Calculated properties

NbW3S8 (Imm2) / GFN1-xTB (tight binding) / cell volume V 405.2 Å³ / number of formula units Z 2